MACE-MPA-0 (machine-learned potential) run on MnPSrZn (space group P4/nmm) finished: ΔEf = -0.6 eV per atom
r2SCAN run on Ta2Cr3Co (space group R-3m) finished: Drude plasma frequency = 3.98 eV, rms electron group velocity at EF = 3.40 ×10⁵ m/s, product of resistivity and mean free path = 11.1 ×10⁻¹⁶ Ω m², minimum plasma frequency = 3.89 eV, largest principal plasma frequency = 4.02 eV, ρλ along the most favorable axis = 11.0 ×10⁻¹⁶ Ω m²
r2SCAN run on Pt6ZnZr (space group P4/mmm) finished: total DOS at the Fermi energy calculated with SOC = 0.70 per eV per atom, E_coh with spin-orbit coupling = 5.49 eV per atom
r2SCAN run on Ba2Cu3Ge4Zn (space group P-4m2) finished: mean Bader charge on barium atoms = 1.23 e, mean Bader charge on copper atoms = -0.20 e, mean Bader charge on zinc atoms = 0.13 e, mean Bader charge on germanium atoms = -0.50 e
HSE06 run on F2SbV (space group C2/m) finished: theoretical band-gap energy = 0.0 eV
HSE06 + SOC run on Cu2GaAlSe4 (space group I-4) finished: undoped Seebeck coefficient at 900 K in the density-of-states scattering model = -964 uV/K
r2SCAN run on Hf3NTa (space group Pmn21) finished: number of electrons in occupied 5d states per Hf atom = 2.9, DOS-weighted average of E − EF over occupied Hf 5d states = -2.13 eV, number of electrons in occupied 5d states per Ta atom = 3.8, DOS-weighted average of E − EF over occupied Ta 5d states = -1.80 eV, number of electrons in occupied 2p states per N atom = 4.1, DOS-weighted average of E − EF over occupied N 2p states = -5.45 eV
r2SCAN+rVV10 run on AsCaISr (space group R3m) finished: distance between the nearest calcium and arsenic atoms = 2.93 Å, distance between the nearest strontium and arsenic atoms = 3.05 Å, distance between the nearest calcium and iodine atoms = 3.42 Å
r2SCAN run on Cm3SbO7 (space group Cmcm) finished: electron band mass = 0.45 m_0
r2SCAN run on Co3Mn3Ni2 (space group Immm) (remark: doubtful) finished: ΔEf = -0.1 eV per atom
r2SCAN+rVV10 run on amorphous Si93Al7 oxynitride with 61% N (remark: a learned potential made the glass) finished: volumetric mass density = 2.87 g cm⁻³
SevenNet-l3i5+D3(BJ) (machine-learned potential) run on F5N2P (space group P1), at 1.5 GPa (remark: doubtful: it relaxed to a cell whose proportions differ from the given one's by over 8%) finished: lowest zone-center optical phonon frequency (negative if imaginary) = 49.50 cm⁻¹